DFT results

With PBEsol, we obtain for BaKBiTe3 (P21/m) a cell volume of 459.3 Å³, a number of atoms in the cell of 12 and a volume per atom of 38.27 Å³. Calculations on Cs2PbGe (I-42d) with r2SCANh yield a conventional cell volume of 2803 Å³ and a number of formula units Z of 16. With r2SCAN+D3(BJ), we obtain for 2H-SnS2 (P-3m1) a volume of the unit cell of 68.85 Å³ and a number of atoms in the cell of 3. Calculations on CaIn2P2 (R-3m) with PBEsol yield a volume of the conventional unit cell (hexagonal axes, Z = 3) of 362.5 Å³. Calculations on Na3WO4Cl (P4/nmm) with PBE+U yield a cell volume V of 312.8 Å³ and a number of atoms in the cell of 18. Calculations on MgPbS2 (P4/mmm) with r²SCAN yield a unit cell volume (4 atoms) of 91.23 Å³. With r2SCAN+rVV10, we obtain for HfZrSnSe6 (P312) a unit cell volume (Z = 1) of 235.0 Å³ and a volume per atom of 26.11 Å³. Calculations on K2AuAl3Te6 (Ibam) with r²SCAN yield a cell volume V (48 atoms) of 1556 Å³ and a volume per atom of 32.41 Å³.